## KLaS₂ (R3̄m, rhombohedral)
r2SCAN+rVV10 results
average Bader volume per K atom: 21.4 Å^3
average Bader volume per La atom: 21.5 Å^3
average Bader volume per S atom: 35.9 Å^3

## Cu₄F₆O (P4₂/nmc, tetragonal)
r2SCAN+U results
average Bader volume per Cu atom: 9.0 Å^3
average Bader volume per O atom: 12.0 Å^3
average Bader volume per F atom: 11.4 Å^3

## BiN₃Sc₄ (P6₃/mmc, hexagonal)
r2SCAN results
average Bader volume per Bi atom: 30.8 Å^3
average Bader volume per Sc atom: 9.9 Å^3
average Bader volume per N atom: 15.0 Å^3

## Pt₂YZn₃ (Immm, orthorhombic)
r2SCAN results
average Bader volume per Y atom: 14.3 Å^3
average Bader volume per Pt atom: 24.3 Å^3
average Bader volume per Zn atom: 14.5 Å^3

## NiS₄SrU (P2₁/m, monoclinic)
r2SCAN results
average Bader volume per Sr atom: 18.4 Å^3
average Bader volume per Ni atom: 11.5 Å^3
average Bader volume per U atom: 18.9 Å^3
average Bader volume per S atom: 24.8 Å^3

## GaLaSe₂ (Pm, monoclinic)
r2SCAN+rVV10 results
average Bader volume per La atom: 21.2 Å^3
average Bader volume per Ga atom: 18.4 Å^3
average Bader volume per Se atom: 29.4 Å^3

## AlCr₄Hf (F4̄3m, cubic)
r2SCAN results
average Bader volume per Hf atom: 15.7 Å^3
average Bader volume per Cr atom: 15.2 Å^3
average Bader volume per Al atom: 15.2 Å^3

## Ba₃Mg₂O₁₂SrTe₂ (R3m, rhombohedral)
r2SCAN results
average Bader volume per Ba atom: 20.9 Å^3
average Bader volume per Sr atom: 16.5 Å^3
average Bader volume per Mg atom: 4.7 Å^3
average Bader volume per Te atom: 8.2 Å^3
average Bader volume per O atom: 13.3 Å^3

## As₆Sn₂Sr₅ (Pbam, orthorhombic)
r2SCAN+rVV10 results
average Bader volume per Sr atom: 20.0 Å^3
average Bader volume per Sn atom: 24.4 Å^3
average Bader volume per As atom: 37.5 Å^3

## Al₄Co₂Ni (R3̄m, rhombohedral)
r2SCAN results
average Bader volume per Co atom: 23.6 Å^3
average Bader volume per Ni atom: 15.4 Å^3
average Bader volume per Al atom: 6.6 Å^3

## Pd₃RuSc₄ (P4/mmm, tetragonal)
r2SCAN results
average Bader volume per Sc atom: 10.6 Å^3
average Bader volume per Ru atom: 24.0 Å^3
average Bader volume per Pd atom: 24.3 Å^3

## K₂MgSe₄Zn₂ (C2/m, monoclinic)
r2SCAN+rVV10 results
average Bader volume per K atom: 21.2 Å^3
average Bader volume per Mg atom: 6.4 Å^3
average Bader volume per Zn atom: 13.8 Å^3
average Bader volume per Se atom: 36.2 Å^3

## Ag₂Br₈TeTl (P2/m, monoclinic)
r2SCAN+rVV10 results
average Bader volume per Tl atom: 26.3 Å^3
average Bader volume per Ag atom: 19.7 Å^3
average Bader volume per Te atom: 20.4 Å^3
average Bader volume per Br atom: 35.2 Å^3

## TiVRu (P3m1)
r2SCAN results
average Bader volume per Ti atom: 9.7 Å^3
average Bader volume per V atom: 11.9 Å^3
average Bader volume per Ru atom: 21.1 Å^3

## KLiO₃Zn₂ (P4₂/mnm, tetragonal)
r2SCAN results
average Bader volume per K atom: 18.0 Å^3
average Bader volume per Li atom: 2.6 Å^3
average Bader volume per Zn atom: 10.9 Å^3
average Bader volume per O atom: 14.9 Å^3

## NbRh₅Zr₂ (Pbam, orthorhombic)
r2SCAN results
average Bader volume per Zr atom: 12.3 Å^3
average Bader volume per Nb atom: 12.7 Å^3
average Bader volume per Rh atom: 18.3 Å^3

## Ga₄Re (Im3̄m, cubic)
r2SCAN results
average Bader volume per Re atom: 20.8 Å^3
average Bader volume per Ga atom: 18.6 Å^3

## AsBa₆Sb₂Se (P2₁/c, monoclinic)
r2SCAN+rVV10 results
average Bader volume per Ba atom: 34.8 Å^3
average Bader volume per Sb atom: 65.8 Å^3
average Bader volume per As atom: 46.5 Å^3
average Bader volume per Se atom: 43.1 Å^3

## Ba2GaSbO (P21/m)
r2SCAN+rVV10 results
average Bader volume per Ba atom: 29.3 Å^3
average Bader volume per Ga atom: 26.4 Å^3
average Bader volume per Sb atom: 46.8 Å^3
average Bader volume per O atom: 17.4 Å^3

## Co₆MoV (P4/mmm, tetragonal)
r2SCAN results
average Bader volume per V atom: 9.0 Å^3
average Bader volume per Mo atom: 12.5 Å^3
average Bader volume per Co atom: 11.1 Å^3

## Pt₃SiY₄ (Pmm2, orthorhombic)
r2SCAN results
average Bader volume per Y atom: 15.5 Å^3
average Bader volume per Pt atom: 29.9 Å^3
average Bader volume per Si atom: 26.4 Å^3

## Al₃CuGe₂Ti₃ (P6̄2m, hexagonal)
r2SCAN results
average Bader volume per Ti atom: 11.4 Å^3
average Bader volume per Cu atom: 23.9 Å^3
average Bader volume per Al atom: 8.9 Å^3
average Bader volume per Ge atom: 26.0 Å^3

## Y13In2 (P-1)
r2SCAN results
average Bader volume per Y atom: 29.5 Å^3
average Bader volume per In atom: 45.1 Å^3

## AlB₃Ba₃O₉ (R3̄, rhombohedral)
r2SCAN results
average Bader volume per Ba atom: 22.9 Å^3
average Bader volume per Al atom: 3.3 Å^3
average Bader volume per B atom: 1.5 Å^3
average Bader volume per O atom: 14.4 Å^3